We ran r2SCAN+rVV10 on LaIr3 (space group R-3m) and found that its cell volume V (hexagonal axes, Z = 9) is 660.2 Å³.

When As5BaBi3Ge3O24 (space group P3) is calculated with HSE, the cell volume V is 442.1 Å³, the number of formula units Z is 1 and the volume per atom is 12.28 Å³.

We ran r²SCAN on Bi3Sb (space group Im-3m) and found that its cell volume V (8 atoms) is 265.5 Å³ and its volume per atom is 33.19 Å³.

When Pt3CuB (space group Pm-3m) is calculated with r²SCAN, the cell volume V is 69.95 Å³, the number of atoms in the cell is 5 and the volume per atom is 13.99 Å³.